{"formula": "yttrium indium selenide YInSe2", "sg": "R-3m", "xc": "r²SCAN+rVV10", "effective static dielectric constant seen by a point charge": 29.4}